Crystal & Space group & Functional & Result \\
\hline
Au2Cu2InSn3 & P3m1 & MACE-MPA-0 (machine-learned potential) & cell volume (8 atoms) 171.4 Å³ \\
LiZnPS4 & I-4 & DFT (PBEsol) & unit cell volume (Z = 2) 291.2 Å³ \\